Calculated properties

[r2SCAN+rVV10] Hf2PNS (space group P3m1): net moment per formula unit = 0.00 μB
[DFT-r2SCAN] tetragonal AgCu2AsTe4 (space group I-42m, No. 121): net moment per formula unit = 0.00 μB
[DFT-r2SCAN] rhombohedral ScInS2 (space group R-3m, No. 166): net moment per formula unit = 0.00 μB
[DFT-r2SCAN] hexagonal TiCu2 (space group P6/mmm, No. 191): net moment per formula unit = 1.9 μB
[DFT-PBE] tetragonal YRuSiF (space group P4/nmm, No. 129): net moment per formula unit = 0.00 μB
[PBE+U] orthorhombic Ca4Mn2O7 (space group Cmce, No. 64): net moment per formula unit = 0.00 μB
[DFT-r2SCAN] Mn2GaC MAX phase (space group P63/mmc): net moment per formula unit = 0.00 μB
[DFT-r2SCAN] Bi2RuO6 (space group P42/mnm): net moment per formula unit = 0.00 μB